Calculated properties

La2AgCu (space group #31) by SevenNet-0 (machine-learned potential) (remark: doubtful: it relaxed to a cell whose proportions differ from the given one's by over 8%) -> volume of the conventional unit cell (8 atoms) 217.5 Å³
ZrTi2N3 (space group #190) by MS0 -> volume of the conventional unit cell (12 atoms) 140.6 Å³